First-principles data

K2TlGdI6 (C2); r²SCAN+rVV10; hole effective mass at 8° from the c axis 1.5 m₀; hole effective mass along the b axis 3.1 m₀; hole effective mass at 8 degrees from the direction perpendicular to the bc plane 9.3 m₀
C<sub>6</sub>H<sub>4</sub>Br<sub>2</sub>O (P2<sub>1</sub>/c); r²SCAN+rVV10; hole effective mass along [100] 3.5 m₀; hole effective mass along the b axis 4.2 m₀; hole effective mass m<sub>h</sub>* normal to the (001) plane 12 m₀
K3LaSi2O7 (P63/mmc); r²SCAN; effective mass of holes in the a–b plane 1.8 m₀
6H-SiC (P63mc); r²SCAN; effective mass of holes in the a–b plane 1.2 m₀; c-axis hole mass m<sub>h</sub>,c 1.3 m₀ [experiment: hole mass = 0.66 m_e (6H, in the basal plane), hole mass = 1.85 m_e (6H, along c)]
Cl<sub>6</sub>NaTl<sub>5</sub> (C2/m); r²SCAN+rVV10; hole mass along an axis tilted 2° from [10−1] 0.57 m₀; effective mass of holes in the [101] direction 1.1 m₀; hole effective mass along the b axis 2.5 m₀
Sr2CmRuO6 (P21/c); r²SCAN; hole effective mass at 12° from the c axis 1.1 m₀; hole effective mass along the b axis 1.2 m₀; hole effective mass at 12 degrees from the direction perpendicular to the bc plane 1.4 m₀
C<sub>18</sub>H<sub>30</sub>O<sub>24</sub>Zn<sub>3</sub> (C2); r²SCAN+rVV10; c-axis hole mass m<sub>h</sub>,c 9.8 m₀; hole effective mass along the b axis 37 m₀
BaCs<sub>2</sub>O<sub>12</sub>P<sub>4</sub> (I-4); r²SCAN; effective mass of holes in the a–b plane 40 m₀; c-axis hole mass m<sub>h</sub>,c 43 m₀